Simulation summary

- monoclinic divanadium trioxide, start: r²SCAN: G0W0@r²SCAN CBM exchange splitting ΔE_ex (G₀W₀/r²SCAN) 0.00 eV, spin splitting ΔE_VBM (G₀W₀/r²SCAN) 0.00 eV
- perovskite YVO3 (space group Pnma), start: r²SCAN: G0W0@r²SCAN CBM exchange splitting ΔE_ex (G₀W₀/r²SCAN) 0.82 eV, spin splitting ΔE_VBM (G₀W₀/r²SCAN) 3.50 eV